Calculated properties

lead bismuth telluride (Pb$_{4}$Bi$_{2}$Te$_{7}$) (R-3m)
functional: r²SCAN+rVV10
E above hull: 6 meV/atom
E$_{coh}$ per atom: 3.09 eV/atom
ρ: 7.92 g/cm^3
E$_{form}$ (SOC): -0.315 eV/atom

CaCoGe2O6 (C2/c)
functional: r²SCAN+U
E above hull: 0.0 meV/atom
ρ: 4.72 g/cm^3

cadmium manganese bromide (CdMn$_{3}$Br$_{8}$) (R-3m)
functional: r²SCAN+U+rVV10
E above hull: 3 meV/atom
ρ: 4.62 g/cm^3

rubidium manganese molybdenum oxide (RbMnMo$_{2}$O$_{8}$) (C2/m)
functional: r²SCAN+U
E above hull: 8 meV/atom
ρ: 3.62 g/cm^3

CdInSbSe (R3m)
functional: r²SCAN+rVV10
E above hull: 35 meV/atom
E$_{coh}$ per atom: 2.80 eV/atom
ρ: 5.61 g/cm^3
E$_{form}$ (SOC): -0.429 eV/atom

Al$_{2}$CO (Pna2$_{1}$)
functional: DFT (r2SCAN)
E above hull: 82 meV/atom
E$_{coh}$ per atom: 5.84 eV/atom
ρ: 3.06 g/cm^3
observed: Al2CO (wurtzite, P63mc): density = 3.09 g/cm³ (X-ray density)

Bi$_{2}$O$_{5}$S (P1)
functional: DFT (r2SCAN)
E above hull: 102 meV/atom
E$_{coh}$ per atom: 4.02 eV/atom
ρ: 7.58 g/cm^3
E$_{form}$ (SOC): -1.193 eV/atom

Ba$_{3}$Se$_{5}$Si (Pnma)
functional: r²SCAN+rVV10
E above hull: 0.0 meV/atom
E$_{coh}$ per atom: 4.65 eV/atom
ρ: 5.10 g/cm^3
observed: density = 5.035 g/cm³ (orthorhombic, calculated from X-ray cell)

Cu2MnSiSe4 (Pmn21)
functional: DFT (r2SCAN)
E above hull: 3 meV/atom
E$_{coh}$ per atom: 3.74 eV/atom
ρ: 5.03 g/cm^3

cesium magnesium chloride (Cs$_{4}$Mg$_{3}$Cl$_{10}$) (I4/mmm)
functional: r²SCAN+rVV10
E above hull: 7 meV/atom
E$_{coh}$ per atom: 3.62 eV/atom
ρ: 3.38 g/cm^3

BaF$_{10}$Te$_{2}$ (C2/c)
functional: r²SCAN+rVV10
E above hull: 0.0 meV/atom
E$_{coh}$ per atom: 4.04 eV/atom
ρ: 5.05 g/cm^3
E$_{form}$ (SOC): -2.787 eV/atom

C19H16BrOP (P21)
functional: r²SCAN+rVV10
E above hull: 224 meV/atom
E$_{coh}$ per atom: 5.07 eV/atom
ρ: 1.51 g/cm^3

Br$_{12}$OsSe$_{2}$ (C2/m)
functional: r²SCAN+rVV10
E above hull: 2 meV/atom
E$_{coh}$ per atom: 2.29 eV/atom
ρ: 4.75 g/cm^3
E$_{form}$ (SOC): -0.180 eV/atom

Rb2MgTiS4 (I-4)
functional: r²SCAN+rVV10
E above hull: 79 meV/atom
E$_{coh}$ per atom: 4.14 eV/atom
ρ: 2.71 g/cm^3

strontium cerium platinum oxide (Sr$_{2}$CePtO$_{6}$) (C2/m)
functional: DFT (r2SCAN)
E above hull: 6 meV/atom
E$_{coh}$ per atom: 5.64 eV/atom
ρ: 7.12 g/cm^3
E$_{form}$ (SOC): -2.620 eV/atom

CrNO$_{5}$Ta$_{2}$ (P2$_{1}$)
functional: r²SCAN+U
E above hull: 47 meV/atom
ρ: 8.33 g/cm^3
E$_{form}$ (SOC): -2.609 eV/atom

C9H4ClNO4 (P21/c)
functional: r²SCAN+rVV10
E above hull: 467 meV/atom
E$_{coh}$ per atom: 5.26 eV/atom
ρ: 1.77 g/cm^3

gallium vanadium chloride (GaV$_{2}$Cl$_{6}$) (C2/m)
functional: r²SCAN+U+rVV10
E above hull: 99 meV/atom
ρ: 3.16 g/cm^3

Rb3Na2PuF9 (P-3m1)
functional: r²SCAN+U
E above hull: 56 meV/atom
ρ: 4.43 g/cm^3

calcium zinc cobalt fluoride (CaZnCoF$_{6}$) (P-31c)
functional: r²SCAN+U
E above hull: 22 meV/atom
ρ: 3.95 g/cm^3

Cs2RbMn2Br7 (I4/mmm)
functional: r²SCAN+U+rVV10
E above hull: 24 meV/atom
ρ: 4.20 g/cm^3

yttrium indium oxide (Y$_{3}$In$_{5}$O$_{12}$) (Ia-3d)
functional: DFT (r2SCAN)
E above hull: 105 meV/atom
E$_{coh}$ per atom: 5.43 eV/atom
ρ: 6.24 g/cm^3

molybdenum cobalt boride (Mo$_{2}$CoB$_{2}$) (P4/mbm)
functional: DFT (r2SCAN)
E above hull: 78 meV/atom
E$_{coh}$ per atom: 6.06 eV/atom
ρ: 8.78 g/cm^3

cesium sodium chloride (Cs$_{3}$Na$_{2}$Cl$_{5}$) (Immm)
functional: r²SCAN+rVV10
E above hull: 24 meV/atom
E$_{coh}$ per atom: 3.36 eV/atom
ρ: 3.36 g/cm^3

potassium titanium oxide (K$_{2}$Ti$_{2}$O$_{5}$) (C2/m)
functional: DFT (r2SCAN)
E above hull: 0.0 meV/atom
E$_{coh}$ per atom: 5.72 eV/atom
ρ: 3.01 g/cm^3

indium vanadium oxide (In$_{3}$VO$_{7}$) (Cmcm)
functional: DFT (r2SCAN)
E above hull: 66 meV/atom
E$_{coh}$ per atom: 4.91 eV/atom
ρ: 6.40 g/cm^3

GeIn$_{2}$MnO$_{6}$ (R3)
functional: r²SCAN+U
E above hull: 37 meV/atom
ρ: 6.54 g/cm^3

Cs2RbK2ReO6 (C2/m)
functional: DFT (r2SCAN)
E above hull: 8 meV/atom
E$_{coh}$ per atom: 4.16 eV/atom
ρ: 5.22 g/cm^3
E$_{form}$ (SOC): -1.788 eV/atom

HgCd2NpO6 (R3)
functional: DFT (r2SCAN)
E above hull: 68 meV/atom
E$_{coh}$ per atom: 4.16 eV/atom
ρ: 8.85 g/cm^3
E$_{form}$ (SOC): -1.783 eV/atom

Ca5Bi2 (C2/c)
functional: r²SCAN+rVV10
E above hull: 91 meV/atom
E$_{coh}$ per atom: 3.02 eV/atom
ρ: 4.19 g/cm^3
E$_{form}$ (SOC): -0.695 eV/atom

potassium palladium oxide (KPd$_{2}$O$_{3}$) (R-3m)
functional: DFT (r2SCAN)
E above hull: 0.0 meV/atom
E$_{coh}$ per atom: 3.85 eV/atom
ρ: 5.00 g/cm^3

sodium neptunium fluoride (Na$_{2}$NpF$_{6}$) (P321)
functional: r²SCAN+U
E above hull: 0.0 meV/atom
ρ: 5.86 g/cm^3